Simulation summary

We ran r²SCAN on PdAg (Pmmn) (remark: doubtful) and found that its Fermi-surface average of v_F is 4.093 10⁵ m/s.
We ran r²SCAN-L on Rh2CuV (Fm-3m, #225) (on the lattice of Rh2CuPb) and found that its Fermi-surface average of v_F is 2.195 10⁵ m/s.
When GeCu (P6_3/mmc, #194) is calculated with GGA-PBEsol (remark: doubtful), the Fermi-surface average of v_F is 10.17 10⁵ m/s.
When indium monoantimonide (I4_1/amd, #141) is calculated with r²SCAN (remark: doubtful), the Fermi-surface average of v_F is 11.13 10⁵ m/s.
When NbGa (Cmcm) (-1.5% biaxial strain in the (010) plane, other dimensions held) is calculated with GGA-PBEsol, the Fermi-surface average of v_F is 4.678 10⁵ m/s, the E_strain is 9.577 meV atom⁻¹ and the average in-plane stress (σ_xx + σ_yy)/2 (tensile > 0) is -6.559 GPa.
We ran r²SCAN+D3(BJ)-ATM on NbAl (Fd-3m, #227) (remark: doubtful) and found that its Fermi-surface average of v_F is 4.546 10⁵ m/s.